r²SCAN gives CdBeS2 [Pmc21] a clamped-ion dielectric permittivity ε(∞) of 5.31, an ionic dielectric constant of 3.46, an optical refractive index of 2.30, a birefringence Δn of 0.085, a reflectivity below the band gap of 0.156 and an electronic polarizability volume of 10.8 Å³ per formula unit.

r2SCAN and HSE06 gives tetragonal Ag3F4 [I-42d] a clamped-ion dielectric permittivity ε(∞) of 4.59, an ionic dielectric constant of 8.40, an optical refractive index of 2.14, a birefringence Δn of 0.438, a reflectivity below the band gap of 0.132 and an electronic polarizability volume of 12.3 Å³ per formula unit.